Computed values

DFT (r2SCAN) gives HfZn3 in #74 a lowest optical vibration at Γ of -12 cm⁻¹ and a highest vibration at Γ, without the longitudinal shift of 203 cm⁻¹.
r²SCAN+U predicts that Ba2O9V3 in #4 has a lowest optical vibration at Γ of 45 cm⁻¹.